DFT results

When TiAl3C3 [P63/mmc] is calculated with DFT (r2SCAN), the resistivity times mean free path is 19.3 10⁻¹⁶ Ω m², the resistivity times mean free path, along the best axis is 13.0 10⁻¹⁶ Ω m², the resistivity times mean free path, along the worst axis is 541.8 10⁻¹⁶ Ω m² and the spin polarisation of the current, negative for the minority spin is 0.00 %.